DFT results

formula & symmetry & experimental value & method & result \\
\hline
NbBr5 & P-1 & NbBr5 (orthorhombic): density = 4.36 g/cm³ (directly measured density) & r2SCAN+rVV10 & energy above hull 0.0 meV/atom; cohesive energy 3.37 eV/atom; density 4.45 g/cm³ \\
K3PdIn3O8 (potassium palladium indium oxide) & R-3m, rhombohedral & - & r²SCAN & energy above hull 0.0 meV/atom; cohesive energy 4.03 eV/atom; density 5.16 g/cm³ \\
V5CdTl4O15Cl & P4, tetragonal & - & r²SCAN & energy above hull 0.0 meV/atom; cohesive energy 5.06 eV/atom; density 5.30 g/cm³; formation energy with spin-orbit coupling -2.081 eV/atom \\
Rb2CsHTe & P4/mmm, tetragonal & - & r2SCAN+rVV10 & energy above hull 17 meV/atom; cohesive energy 2.32 eV/atom; density 3.97 g/cm³; formation energy with spin-orbit coupling -0.857 eV/atom \\
C6H16Cl4CoN2 & C2/c, monoclinic & - & r2SCAN+rVV10 & energy above hull 73 meV/atom; cohesive energy 3.99 eV/atom; density 1.74 g/cm³ \\
CsHg2TiI8 (cesium mercury titanium iodide) & P-1, triclinic & - & r2SCAN+U+rVV10 & energy above hull 43 meV/atom; density 5.21 g/cm³; formation energy with spin-orbit coupling -0.741 eV/atom \\
Tl3YSc2Se6 & C2/m & - & r2SCAN+rVV10 & energy above hull 6 meV/atom; cohesive energy 4.51 eV/atom; density 6.58 g/cm³; formation energy with spin-orbit coupling -1.464 eV/atom \\
Sr2InGaSe5 (strontium indium gallium selenide) & Cmc21, orthorhombic & - & r2SCAN+rVV10 & energy above hull 19 meV/atom; cohesive energy 4.02 eV/atom; density 5.32 g/cm³ \\
KBaPaO4 (potassium barium protactinium oxide) & I4mm, tetragonal & - & r²SCAN & energy above hull 0.0 meV/atom; cohesive energy 6.19 eV/atom; density 5.97 g/cm³; formation energy with spin-orbit coupling -3.255 eV/atom \\
VRb2TeSe2 & C2/m, monoclinic & - & r2SCAN+rVV10 & energy above hull 27 meV/atom; cohesive energy 3.54 eV/atom; density 4.00 g/cm³; formation energy with spin-orbit coupling -1.119 eV/atom \\
Ba2AgPuO6 (barium silver plutonium oxide) & I4/m, tetragonal & - & r2SCAN+U & energy above hull 0.0 meV/atom; density 7.52 g/cm³ \\
InAgAs2Se6 & P-31c, trigonal & - & r2SCAN+rVV10 & energy above hull 63 meV/atom; cohesive energy 3.02 eV/atom; density 5.50 g/cm³ \\
Cs2MnS2 (cesium manganese sulfide) & Ibam, orthorhombic & - & r2SCAN+rVV10 & energy above hull 0.0 meV/atom; cohesive energy 3.60 eV/atom; density 4.01 g/cm³ \\
Janus SnSeS & P3m1, trigonal & - & r2SCAN+rVV10 & energy above hull 14 meV/atom; cohesive energy 3.55 eV/atom; density 5.15 g/cm³; formation energy with spin-orbit coupling -0.463 eV/atom \\